Simulation summary

We ran DFT-PBEsol on Ti2PdCu (P4/mmm, no. 123) and found that its unit-cell volume is 58.50 Å³ and its number of formula units Z is 1.
When silver(I) oxide (P42/mnm, no. 136) is calculated with DFT-PBEsol, the unit-cell volume is 91.48 Å³, the number of atoms in the cell is 6 and the volume per atom is 15.25 Å³.
When half-Heusler MgNiBi (F-43m) is calculated with DFT-PBEsol, the unit-cell volume is 235.2 Å³ and the number of atoms in the cell is 12.
We ran rVV10 on 3R-niobium disulfide (R3m, no. 160) and found that its unit-cell volume (hexagonal axes) is 180.1 Å³ and its number of formula units Z is 3.
When Cu2TlSe2 (I4/mmm) is calculated with DFT-PBE, the unit-cell volume (10 atoms) is 219.8 Å³.
We ran SCAN on cubic cadmium fluoride and found that its unit-cell volume is 155.9 Å³, its number of formula units Z is 4 and its volume per atom is 12.99 Å³.
We ran r2SCAN+rVV10 on FeTiAsSe2 (P21/m) and found that its unit-cell volume is 382.0 Å³ and its number of formula units Z is 4.
When MgAu2CoC (P4/mmm, no. 123) is calculated with DFT-PBEsol, the unit-cell volume (Z = 1) is 70.08 Å³.